Computed values

| formula | space group | functional | result |
|---|---|---|---|
| BaSrGaGeN | P2_1/m | r²SCAN+rVV10 | distance to the convex hull 19 meV atom⁻¹; cohesion energy 4.01 eV/atom; crystal density 5.12 g/cc |
| C6H10N2O4 | Ibam | r²SCAN+rVV10 | distance to the convex hull 146 meV atom⁻¹; cohesion energy 4.63 eV/atom; crystal density 1.70 g/cc |
| K2Y2PaSe6 | C2/m | r²SCAN+rVV10 | distance to the convex hull 14 meV atom⁻¹; cohesion energy 4.99 eV/atom; crystal density 4.63 g/cc; spin-orbit-corrected formation energy per atom -1.929 eV/atom |
| RbCdSb | P63/mmc | r²SCAN+rVV10 | distance to the convex hull 13 meV atom⁻¹; cohesion energy 2.15 eV/atom; crystal density 4.87 g/cc; spin-orbit-corrected formation energy per atom -0.495 eV/atom |